First-principles data

Compound	Symmetry	Method	Result
trigonal ScGaN2	P3m1	GGA-PBE	unit-cell volume 52.90 Å³; number of formula units Z 1
trigonal In3BN3P	P3m1	PBEsol+D3	unit cell volume (Z = 1) 117.9 Å³
monoclinic La6GeSe5	C2/m	PET-OMAD-S (machine-learned potential)	conventional cell volume (Z = 2) 667.9 Å³
tetragonal Ba4Zn2O	P4/mmm	r²SCAN	volume of the conventional unit cell (Z = 3) 699.1 Å³
tetragonal zircon BiVO4	I41/amd	optB86b-vdW	unit-cell volume 346.6 Å³; number of formula units Z 4
rhombohedral ZnHg3Te4	R3m	HSE	cell volume V (hexagonal axes) 808.6 Å³; number of atoms in the cell 24; volume per atom 33.69 Å³
GaBiO4	Cmmm	GGA-PBEsol	cell volume (12 atoms) 142.5 Å³
rhombohedral AcGa3(BO3)4	R32	r²SCAN	unit cell volume (hexagonal axes, Z = 3) 607.2 Å³; volume per atom 10.12 Å³